## SrB<sub>2</sub>O<sub>4</sub> [Cc, No. 9]
r2SCAN results
n(B 2p) per atom summed over filled states: 1.1
band center ε_2p − E<sub>VBM</sub> of occupied B states: -4.76 eV
n(O 2p) per atom summed over filled states: 5.0
band center ε_2p − E<sub>VBM</sub> of occupied O states: -2.56 eV

## Ag<sub>3</sub>Ga<sub>3</sub>SiSe<sub>8</sub> [P-4, No. 81]
r2SCAN+rVV10 results
n(Se 4p) per atom summed over filled states: 4.6
band center ε_4p − E<sub>VBM</sub> of occupied Se states: -2.77 eV

## TiPdGe [Pnma, No. 62]
r2SCAN results
n(Ti 3d) per atom summed over filled states: 2.9
E<sub>F</sub>-referenced center of mass of the occupied Ti 3d partial DOS: -1.78 eV
n(Pd 4d) per atom summed over filled states: 9.2
E<sub>F</sub>-referenced center of mass of the occupied Pd 4d partial DOS: -3.93 eV
n(Ge 4s) per atom summed over filled states: 1.4
E<sub>F</sub>-referenced center of mass of the occupied Ge 4s partial DOS: -9.45 eV

## Ti<sub>2</sub>Rh<sub>3</sub>Zn [P-3m1, No. 164]
r2SCAN results
n(Ti 3d) per atom summed over filled states: 2.8
E<sub>F</sub>-referenced center of mass of the occupied Ti 3d partial DOS: -3.13 eV
n(Rh 4d) per atom summed over filled states: 8.4
E<sub>F</sub>-referenced center of mass of the occupied Rh 4d partial DOS: -3.49 eV
n(Zn 3d) per atom summed over filled states: 10
E<sub>F</sub>-referenced center of mass of the occupied Zn 3d partial DOS: -7.56 eV

## Er<sub>2</sub>O<sub>2</sub>(CN<sub>2</sub>) [P-3m1, No. 164]
r2SCAN results
n(N 2p) per atom summed over filled states: 3.9
band center ε_2p − E<sub>VBM</sub> of occupied N states: -2.98 eV

## MgPt<sub>3</sub>O<sub>8</sub> [R-3m, No. 166]
r2SCAN+rVV10 results
n(Pt 5d) per atom summed over filled states: 7.4
E<sub>F</sub>-referenced center of mass of the occupied Pt 5d partial DOS: -4.17 eV
n(O 2p) per atom summed over filled states: 4.8
E<sub>F</sub>-referenced center of mass of the occupied O 2p partial DOS: -3.55 eV

## Cu<sub>9</sub>In<sub>11</sub>Se<sub>20</sub> [I-4, No. 82]
r2SCAN+rVV10 results
n(Cu 3d) per atom summed over filled states: 9.8
band center ε_3d − E<sub>VBM</sub> of occupied Cu states: -2.59 eV
n(In 5s) per atom summed over filled states: 1.1
band center ε_5s − E<sub>VBM</sub> of occupied In states: -6.84 eV
n(In 5p) per atom summed over filled states: 1.5
n(Se 4p) per atom summed over filled states: 4.6

## TmCoC [P4<sub>2</sub>/mmc, No. 131]
r2SCAN results
n(Tm 5d) per atom summed over filled states: 2.1
n(Co 3d) per atom summed over filled states: 7.6
E<sub>F</sub>-referenced center of mass of the occupied Co 3d partial DOS: -2.56 eV
n(C 2p) per atom summed over filled states: 3.5
E<sub>F</sub>-referenced center of mass of the occupied C 2p partial DOS: -3.50 eV

## Ti<sub>2</sub>Ni<sub>4</sub>GaAl [P4/mmm, No. 123]
r2SCAN results
n(Ga 4p) per atom summed over filled states: 2.8
E<sub>F</sub>-referenced center of mass of the occupied Ga 4p partial DOS: -3.70 eV
n(Al 3p) per atom summed over filled states: 2.7
E<sub>F</sub>-referenced center of mass of the occupied Al 3p partial DOS: -3.64 eV

## YMgAl [P6<sub>3</sub>/mmc, No. 194]
r2SCAN results
n(Y 4d) per atom summed over filled states: 2.6
E<sub>F</sub>-referenced center of mass of the occupied Y 4d partial DOS: -1.67 eV
n(Al 3p) per atom summed over filled states: 2.7
E<sub>F</sub>-referenced center of mass of the occupied Al 3p partial DOS: -1.77 eV

## Lu2Rh3Cd [P-3m1]
r2SCAN results
n(Lu 5d) per atom summed over filled states: 2.1
E<sub>F</sub>-referenced center of mass of the occupied Lu 5d partial DOS: -2.69 eV
n(Lu 4f) per atom summed over filled states: 14
E<sub>F</sub>-referenced center of mass of the occupied Lu 4f partial DOS: -4.17 eV
n(Rh 4d) per atom summed over filled states: 8.5
E<sub>F</sub>-referenced center of mass of the occupied Rh 4d partial DOS: -2.21 eV

## SrCoIn<sub>5</sub> [P4/mmm, No. 123]
r2SCAN results
n(Co 3d) per atom summed over filled states: 7.9
E<sub>F</sub>-referenced center of mass of the occupied Co 3d partial DOS: -1.54 eV
n(In 5s) per atom summed over filled states: 1.2
E<sub>F</sub>-referenced center of mass of the occupied In 5s partial DOS: -5.29 eV
n(In 5p) per atom summed over filled states: 2.1
E<sub>F</sub>-referenced center of mass of the occupied In 5p partial DOS: -2.77 eV